First-principles data

Crystal & Space group & System & Theory & Volume [Å³ per atom] \\
\hline
tetragonal BiPuO4 & I4_1/amd & - & r²SCAN & 13.2 \\
trigonal Ga2AlGe3As3O18 & P312 & - & r2SCAN+rVV10 & 9.2 \\
triclinic CuV6O15 & P1 & - & r2SCAN+U & 12.1 \\
monoclinic V3Co7 & C2/m & -0.5% (100) biaxial strain & GGA-PBEsol & 10.5 \\
trigonal Ba3OSe2 & P-3m1 & - & HSE06 & 30.5 \\
tetragonal FeCuAl & P4/nmm & - & r²SCAN & 12.3 \\
tetragonal LaNi2S4 & I4_1/a & - & r²SCAN & 19.4 \\
monoclinic Ti8ON3 & C2/m & - & r²SCAN & 12.3 \\
Sr3PbNiO6 & R-3c & - & r2SCAN+U & 14.1 \\
tetragonal Ca2NiIr4P3 & P-4m2 & - & r²SCAN & 15.9 \\
tetragonal MnCoIn & I4mm & - & PET-OMat-S (machine-learned potential) & 15.0 \\
Bi2ScCrO6 & P21/c & - & r2SCAN+U & 12.3 \\
monoclinic MgCrCl4 & C2/c & - & r2SCAN+U+rVV10 & 22.3 \\
Pd4Pt2B & Fddd & - & r²SCAN & 14.1 \\
HfTiGe2O8 & Cm & - & HSE06 & 11.5 \\
triclinic Zn9Mn3(PO4)8 & P-1 & - & r2SCAN+U & 12.6 \\
cubic Ti3Co20B6 & Fm-3m & - & r²SCAN & 9.9 \\
triclinic CH3N3O2Se & P-1 & at p = 2 GPa & rVV10 & 10.8 \\
cubic MgZrCoIn & F-43m & - & SevenNet-0 (machine-learned potential) & 17.7 \\
cubic HfSTe & F-43m & - & r²SCAN & 28.3 \\
cubic MgTiAuAg & F-43m & - & PET-MAD-S 1.6 (machine-learned potential) & 17.3 \\
Au2AgIn2Sn & P-4m2 & -2.25% biaxial strain in the (001) plane & r²SCAN & 23.0 \\
Ti3WZn2 & P4/mmm & - & r²SCAN & 15.7 \\
tetragonal Pb2Cd3SeTe4 & I4mm & at p = 4.5 GPa & r²SCAN & 27.7 \\